crystal & space group & case & method & strain averaged over the two transverse directions [%] \\
\hline
ordered Ge0.5Si0.5C & #187 & -1% uniaxial strain along [1-100] & PBE+D3(BJ) & 0.171 \\
ordered AlP0.5Sb0.5 & #115 & +0.75% uniaxial strain along [001] & DFT (PBEsol) & -0.246 \\
ordered Sc0.5Al0.5N & #160 & +1.6% uniaxial strain along [1-100] & DFT (PBEsol) & -0.449 \\
wurtzite indium nitride & - & +3.6% uniaxial strain along [11-20] & DFT (PBEsol) & -1.187 \\